DFT results

formula, symmetry, method, result
tetragonal ZnSnO₂, "P4mm, no. 99", PBE+D3(BJ), unit-cell volume 66.98 Å³; number of formula units Z 1
MoVS4, P-6m2, rev-vdW-DF2, conventional cell volume 104.7 Å³; number of formula units Z 1
monoclinic AuAgCF₆, "P2₁, no. 4", r²SCAN+rVV10, unit cell volume (72 atoms) 997.2 Å³
rhombohedral AlBe₃Ni₈Si₄, "R3, no. 146", r2SCAN meta-GGA, volume of the unit cell (hexagonal axes) 499.2 Å³; number of atoms in the cell 48
tetragonal ZnFe₂MnN, "P4/mmm, no. 123", r2SCAN meta-GGA, unit cell volume 57.14 Å³; number of atoms in the cell 5
monoclinic PdSeO₃, "C2/m, no. 12", HSE06+D3, volume of the unit cell 292.2 Å³; number of formula units Z 4; volume per atom 14.61 Å³
SrAs, Immm, optB88-vdW, cell volume V 263.8 Å³; number of atoms in the cell 8
aluminate sodalite Al₆Ca₄O₁₂S, -, r2SCAN meta-GGA, cell volume (46 atoms) 733.2 Å³
triclinic AlLuLa₂Si₂O₁₀, "P1̄, no. 2", r2SCAN meta-GGA, unit cell volume 202.4 Å³; number of formula units Z 1; volume per atom 12.65 Å³
orthorhombic ThCu₂Cs₂S₄, "Pbam, no. 55", HSE06 hybrid DFT, volume of the unit cell 549.5 Å³; number of atoms in the cell 18; volume per atom 30.53 Å³
rhombohedral Ir₃SrSi₇, "R3̄c, no. 167", r2SCAN meta-GGA, "unit-cell volume (hexagonal axes, Z = 6) 1028 Å³"
hexagonal HfPo, "P6₃/mmc, no. 194", DFT (PBEsol), unit cell volume 98.40 Å³; number of formula units Z 2; volume per atom 24.60 Å³
Ba3Mn2As2Te2, R-3m, HSE06 hybrid DFT, "volume of the conventional unit cell (hexagonal axes, 27 atoms) 897.5 Å³"
orthorhombic PtCoSi₂, "Pmc2₁, no. 26", DFT (PBEsol), conventional cell volume 105.1 Å³; number of formula units Z 2; volume per atom 13.14 Å³
monoclinic ordered PbSe₀.₆Te₀.₄, "C2/m, no. 12", PET-MAD-S 1.6 (machine-learned potential), conventional cell volume 635.6 Å³; number of atoms in the cell 20
tetragonal TlIn₂Hf, "I4̄m2, no. 119", r²SCAN+SOC, volume of the conventional unit cell 180.0 Å³; number of formula units Z 2
Ge3Si, P3m1, DFT (PBE), cell volume (4 atoms) 91.81 Å³
monoclinic CuCo₂VZr₂, "C2/m, no. 12", HSE12s, volume of the conventional unit cell 174.5 Å³; number of atoms in the cell 12
tetragonal NbRb₂Cl₄Br₂, "I4/mmm, no. 139", vdW-DF-cx, unit cell volume (18 atoms) 504.7 Å³; volume per atom 28.04 Å³
hexagonal CuCa, "P6₃/mmc, no. 194", r²SCAN+rVV10, unit-cell volume (Z = 4) 209.5 Å³; volume per atom 26.19 Å³
cubic Bi₄Ca₁₂PN₃, "Im3̄m, no. 229", r²SCAN+rVV10, volume of the conventional unit cell 995.6 Å³; number of atoms in the cell 40; volume per atom 24.89 Å³
cubic EuTe, "Fm3̄m, no. 225", r²SCAN+rVV10, cell volume 273.9 Å³; number of formula units Z 4
cubic ZnPtTaLi, "F4̄3m, no. 216", HSE06 hybrid DFT, unit cell volume (Z = 4) 231.0 Å³
Fe2CoPt5Ni2, P4mm, DFT (PBE), unit cell volume (10 atoms) 136.5 Å³; volume per atom 13.65 Å³